| Crystal | Space group | Theory | Result |
|---|---|---|---|
| Hf5Si4 | P4_12_12, tetragonal | r2SCAN meta-GGA | shear modulus 95 GPa; Young's modulus 236 GPa |
| C14H18Cl2HgN2 | P-4b2, tetragonal | r2SCAN+rVV10 | shear modulus 4.3 GPa; Young's modulus 11.8 GPa; Poisson ratio 0.36; density 2.13 g/cm³; hydrostatic bulk modulus 13.5 GPa; universal anisotropy index 1.2 |
| CoSi3Ta8 | P422, tetragonal | r2SCAN meta-GGA | shear modulus 133 GPa; Young's modulus 333 GPa |
| CaIr4La8 | C2/m, monoclinic | r2SCAN meta-GGA | shear modulus 14 GPa; Young's modulus 36 GPa |
| HfMnSb2 | P-3m1, trigonal | r2SCAN meta-GGA | shear modulus 42.3 GPa; Young's modulus 105 GPa; Poisson ratio 0.24; density 8.45 g/cm³; hydrostatic bulk modulus 67.3 GPa; universal anisotropy index 0.79 |
| CoGe2 (cobalt digermanide) | Cmce, orthorhombic | r2SCAN meta-GGA | shear modulus 78 GPa; Young's modulus 199 GPa |
| C6CaLa2 | P2_1/c, monoclinic | r2SCAN meta-GGA | shear modulus 39 GPa; Young's modulus 102 GPa |
| NiSnTh | Pnma, orthorhombic | r2SCAN meta-GGA | shear modulus 45 GPa; Young's modulus 117 GPa |